DFT results

B1 calcium monoselenide
functional: PBEsol
calculated smallest direct gap: 2.842 eV
experiment: smallest direct gap = 4.9 eV (NaCl type, single crystal, 2 K, direct gap at X point)

C (carbon) in No. 227, (110) slab, 6.3-Å-thick slab passivated with hydrogen
functional: HSE06@PBE
calculated smallest direct gap: 3.028 eV
experiment: bulk C (diamond, Fd-3m): smallest direct gap = 7.3 eV (298 K)